trigonal potassium bismuth sulfide (KBiS2) [P-3m1, No. 164] was studied in DFT-HSE06, where its cell volume (4 atoms) equals 110.2 Å³.
tetragonal Sr29Sm2O32 [I4/mmm, No. 139] was studied in DFT-r2SCAN, where its unit-cell volume (Z = 2) equals 2177 Å³ and its volume per atom equals 17.28 Å³.
PtIr2PdGe2Si2 [Pm] was studied in DFT-PBEsol, where its unit cell volume (Z = 1) equals 120.1 Å³ and its volume per atom equals 15.02 Å³.
Ca4GeP [P4/mmm] was studied in DFT-r2SCAN, where its unit cell volume equals 170.7 Å³, its number of formula units Z equals 1 and its volume per atom equals 28.45 Å³.
Within PBE+rVV10L, Cd2TeSe [P4mm] is found to have a unit cell volume of 110.3 Å³ and a number of formula units Z of 1.
YPd2Si2 [I4/mmm] was studied in MACE-MPA-0 (machine-learned potential), where its cell volume equals 171.9 Å³ and its number of formula units Z equals 2.
Within DFT-PBE, tetragonal Ga3Ge2 [P4/mbm, No. 127] is found to have a unit cell volume (10 atoms) of 201.5 Å³.
Within DFT-r2SCAN, hexagonal Ir3Sn3B [P-62m, No. 189] is found to have a cell volume V of 120.3 Å³, a number of atoms in the cell of 7 and a volume per atom of 17.19 Å³.
orthorhombic Ba(OH)2·H2O [Pmc2_1, No. 26] was studied in DFT-r2SCAN, where its volume of the conventional unit cell equals 170.2 Å³, its number of formula units Z equals 2 and its volume per atom equals 10.64 Å³.
tetragonal Ti2NiB2 [P4/mbm, No. 127] was studied in DFT-r2SCAN, where its cell volume equals 103.4 Å³ and its number of atoms in the cell equals 10.
fluorite-type CoSi2 [Fm-3m] was studied in DFT (LDA), where its conventional cell volume equals 147.7 Å³ and its number of formula units Z equals 4.
Within DFT-r2SCAN, Ni2AgGa [P4/mmm] is found to have a unit cell volume of 51.24 Å³ and a number of formula units Z of 1.
rhombohedral Sn2TaS2 [R-3m, No. 166] was studied in vdW-DF-cx, where its cell volume V (hexagonal axes, 30 atoms) equals 661.2 Å³.
Within DFT-PBEsol, TiCuAu [P6/mmm] is found to have a cell volume (12 atoms) of 178.9 Å³.
rhombohedral boron monoselenide (BSe) [R-3m, No. 166] was studied in vdW-DF-cx, where its volume of the unit cell (hexagonal axes, Z = 6) equals 193.3 Å³.
Within rev-vdW-DF2, AlSe [Cmcm] is found to have a unit-cell volume (16 atoms) of 402.6 Å³.
Within DFT-HSE06, rhombohedral MgSc4Ir2 [R-3m, No. 166] is found to have a unit cell volume (hexagonal axes, Z = 3) of 416.2 Å³.
KNa3I4 [Cmmm] was studied in DFT-r2SCAN, where its cell volume V equals 581.3 Å³ and its number of atoms in the cell equals 16.
Within DFT (LDA), hexagonal B6N5Sb [P-62m, No. 189] is found to have a cell volume (12 atoms) of 124.7 Å³ and a volume per atom of 10.39 Å³.
Within DFT-PBE, tetragonal strontium carbide [I4/mmm, No. 139] is found to have a unit-cell volume (Z = 2) of 117.0 Å³ and a volume per atom of 19.50 Å³.
Within r2SCAN+U, CaAgCoF6 [P-1] is found to have a volume of the conventional unit cell (Z = 2) of 239.8 Å³.
Within optB88-vdW, hexagonal TaMoS4 [P-6m2, No. 187] is found to have a conventional cell volume of 114.5 Å³ and a number of formula units Z of 1.
Within SevenNet-0 (machine-learned potential), tetragonal terbium vanadate (TbVO4) [I4_1/amd, No. 141] is found to have a unit cell volume of 334.5 Å³ and a number of atoms in the cell of 24.
Within DFT-r2SCAN, Nb4Co3RuAl2 [C2] is found to have a unit-cell volume of 295.8 Å³, a number of atoms in the cell of 20 and a volume per atom of 14.79 Å³.
tetragonal NdMgAsO [P4/nmm, No. 129] was studied in r2SCAN+rVV10, where its unit-cell volume equals 155.8 Å³, its number of formula units Z equals 2 and its volume per atom equals 19.47 Å³.
Within DFT-r2SCAN, NaLiO [Pnma] is found to have a volume of the conventional unit cell of 116.9 Å³ and a number of formula units Z of 4.
Within DFT-HSE06, tetragonal MgBeF4 [I4_1/a, No. 88] is found to have a unit cell volume of 223.0 Å³ and a number of atoms in the cell of 24.
Within optB86b-vdW, W5Si3-type pentavanadium trisilicide is found to have a unit cell volume (Z = 4) of 412.2 Å³.
Within DFT-HSE06, trigonal NiPtSb2 [P-3m1, No. 164] is found to have a unit cell volume (4 atoms) of 74.68 Å³ and a volume per atom of 18.67 Å³.
Within DFT-r2SCAN, orthorhombic Co2PdAl4 [Imm2, No. 44] is found to have a unit cell volume of 184.4 Å³, a number of atoms in the cell of 14 and a volume per atom of 13.17 Å³.
Within PET-MAD-S 1.6 (machine-learned potential), trigonal TaMo2CN2 [P3m1, No. 156] is found to have a unit cell volume (Z = 1) of 62.95 Å³ and a volume per atom of 10.49 Å³.
tetragonal KNi2S2 [I4/mmm, No. 139] was studied in DFT-r2SCAN, where its unit cell volume equals 178.4 Å³, its number of formula units Z equals 2 and its volume per atom equals 17.84 Å³.